Within r²SCAN, Sc2TiPd3 in Cmmm is found to have a unit-cell volume of 207.8 Å³ and a number of formula units Z of 2.
Within HSE, Pt3Pd6TlCd2 in C2/m is found to have a unit-cell volume (Z = 2) of 388.0 Å³.
Within r²SCAN, BaNiRuP2 in I-4m2 is found to have a unit-cell volume of 190.6 Å³ and a number of formula units Z of 2.
Within r²SCAN, ScGe (scandium monogermanide) in Cmcm is found to have a unit-cell volume of 152.5 Å³ and a number of formula units Z of 4.
Within PET-MAD-S 1.6 (machine-learned potential), beta-W-type Nb3In is found to have a unit-cell volume (Z = 2) of 150.6 Å³.
L12 ZrPt3 was studied in r²SCAN+rVV10, where its unit-cell volume (4 atoms) equals 64.73 Å³.
Zr6CuBi2 in P-62m was studied in r²SCAN, where its unit-cell volume (Z = 1) equals 202.0 Å³.
Within PET-MAD-S 1.6 (machine-learned potential), ordered NbTi3Si3.5Ge0.5 in Pmmm is found to have a unit-cell volume (16 atoms) of 239.5 Å³.
Cu4Zn2SiGeSe8 in Amm2 was studied in r²SCAN, where its unit-cell volume equals 686.6 Å³ and its number of formula units Z equals 2.
Within r²SCAN, Mg2Zn3CdSe4Te2 in P1 is found to have a unit-cell volume of 322.6 Å³, a number of formula units Z of 1 and a volume per atom of 26.88 Å³.
Within r²SCAN+U, BiFeO3 (bismuth iron oxide) in Pmc2_1 is found to have a unit-cell volume of 132.9 Å³ and a number of formula units Z of 2.
Within r²SCAN+rVV10, BiF5 (bismuth(V) fluoride) in I4/m is found to have a unit-cell volume of 168.6 Å³ and a number of formula units Z of 2.
Within EAM (force field), TiAl4 in Immm (remark: doubtful: it relaxed to a cell whose proportions differ from the given one's by over 8%) is found to have a unit-cell volume (Z = 2) of 170.0 Å³.
Within GGA-PBEsol, La8P3NS3 in R-3m is found to have a unit-cell volume (hexagonal axes) of 1188 Å³ and a number of atoms in the cell of 45.
Within r²SCAN, antifluorite Li2S in Fm-3m is found to have a unit-cell volume of 184.2 Å³ and a number of atoms in the cell of 12.
Ti2TlC MAX phase was studied in r²SCAN+rVV10, where its unit-cell volume (Z = 2) equals 120.9 Å³ and its volume per atom equals 15.11 Å³.